At the r2SCAN meta-GGA level, RhW2B2 in P4/mbm, #127 shows a volume of the conventional unit cell of 111.4 Å³ and a number of atoms in the cell of 10.
At the r²SCAN+D3(BJ) level, InGaBi2S2 in Cm shows a volume of the conventional unit cell (12 atoms) of 343.0 Å³.
According to r²SCAN+rVV10, C6H13N15O5 in P-1, #2 has a volume of the conventional unit cell of 686.4 Å³, a number of atoms in the cell of 78 and a volume per atom of 8.800 Å³.
At the DFT (PBEsol) level, Zn3Cd3S2Se4 in P3m1, #156 shows a volume of the conventional unit cell of 289.4 Å³, a number of atoms in the cell of 12 and a volume per atom of 24.11 Å³.
At the r2SCAN meta-GGA level, HfBaGe3O9 in P-6c2, #188 shows a volume of the conventional unit cell of 436.5 Å³, a number of atoms in the cell of 28 and a volume per atom of 15.59 Å³.
According to B3LYP, B2 IrZr has a volume of the conventional unit cell (2 atoms) of 36.80 Å³.
At the r2SCAN meta-GGA level, Cm3AsS5Cl2 in Cc shows a volume of the conventional unit cell of 1028 Å³ and a number of atoms in the cell of 44.
At the MACE-MPA-0 (machine-learned potential) level, ordered Zr0.25Ti0.75Si in Pmm2, #25 shows a volume of the conventional unit cell (8 atoms) of 125.0 Å³.
According to r2SCAN meta-GGA, FrCs4HBr4 in I4/m has a volume of the conventional unit cell (20 atoms) of 937.3 Å³.
According to r²SCAN+rVV10, D022 titanium trialuminide has a volume of the conventional unit cell (Z = 2) of 124.6 Å³.
According to HSE06 hybrid DFT, NbAu4 in I4/m has a volume of the conventional unit cell (Z = 2) of 173.0 Å³ and a volume per atom of 17.30 Å³.
According to PET-OMat-S+D3(BJ) (machine-learned potential), GaIn3Te2Se2 in Cm, #8 has a volume of the conventional unit cell of 501.4 Å³ and a number of formula units Z of 2.
According to PBE+D3(BJ)-ATM+SOC, bcc titanium has a volume of the conventional unit cell of 32.89 Å³ and a number of atoms in the cell of 2.
At the r2SCAN meta-GGA level, Ti4Ga2N in P4/mmm shows a volume of the conventional unit cell (Z = 1) of 99.54 Å³.
At the PET-OMat-S (machine-learned potential) level, AlPd5 in Cmmm, #65 shows a volume of the conventional unit cell (Z = 2) of 180.0 Å³.
According to WC, AlNaH2 in Cmcm, #63 has a volume of the conventional unit cell (Z = 4) of 247.4 Å³ and a volume per atom of 15.46 Å³.